{"compound": "KPSSe", "space_group": "Cc, #9", "method": "MACE-MPA-0 (machine-learned potential)", "conventional cell volume [Å³]": 498.1, "number of atoms in the cell": 16}
{"compound": "ScHfZr2", "space_group": "P4/mmm", "method": "HISS+SOC", "unit cell volume (4 atoms) [Å³]": 94.90}
{"compound": "MnNiP", "space_group": "Pnma, #62", "method": "PET-OMat-S (machine-learned potential)", "unit-cell volume [Å³]": 136.1, "number of atoms in the cell": 12}
{"compound": "OOs3Zr5", "space_group": "P63/mcm, #193", "method": "r²SCAN", "cell volume V [Å³]": 307.6, "number of atoms in the cell": 18}
{"compound": "hR24-B3W", "space_group": "R-3m, #166", "method": "GGA-PBEsol", "volume of the conventional unit cell (hexagonal axes, Z = 6) [Å³]": 217.7}
{"compound": "LiCaFeAs2", "space_group": "Cmc21", "method": "r²SCAN", "cell volume V [Å³]": 400.2, "number of formula units Z": 4, "volume per atom [Å³]": 20.01}
{"compound": "PdSi", "space_group": "P4/nmm, #129", "method": "r²SCAN", "cell volume V [Å³]": 56.80, "number of atoms in the cell": 4}
{"compound": "MnNi3S2Se2", "space_group": "Cmm2, #35", "method": "GGA-PBEsol", "cell volume (Z = 2) [Å³]": 275.6, "volume per atom [Å³]": 17.23}
{"compound": "AcClS", "space_group": "R-3m, #166", "method": "r²SCAN+rVV10", "volume of the unit cell (hexagonal axes) [Å³]": 525.6, "number of formula units Z": 6}
{"compound": "Br2Ca3ClP", "space_group": "P4/mmm, #123", "method": "SCAN", "conventional cell volume (7 atoms) [Å³]": 194.6}
{"compound": "Cd6S7Se2TeZn4", "space_group": "Pm, #6", "method": "r²SCAN", "unit cell volume [Å³]": 490.1, "number of formula units Z": 1, "volume per atom [Å³]": 24.50}
{"compound": "C12H18Br4", "space_group": "Cc, #9", "method": "r²SCAN+rVV10", "conventional cell volume [Å³]": 1461, "number of atoms in the cell": 136, "volume per atom [Å³]": 10.74}
{"compound": "O2V", "space_group": "P-1, #2", "method": "r²SCAN", "unit-cell volume (Z = 4) [Å³]": 139.9}
{"compound": "Hf2TaZr", "space_group": "Fm-3m, #225", "method": "r²SCAN", "unit-cell volume [Å³]": 336.5, "number of formula units Z": 4}
{"compound": "NiSb", "space_group": "F-43m, #216", "method": "TPSS", "unit cell volume [Å³]": 181.3, "number of formula units Z": 4, "volume per atom [Å³]": 22.66}
{"compound": "bct Sn", "space_group": "I4/mmm", "method": "PET-MAD-S 1.6 (machine-learned potential)", "unit cell volume [Å³]": 54.00, "number of atoms in the cell": 2, "volume per atom [Å³]": 27.00}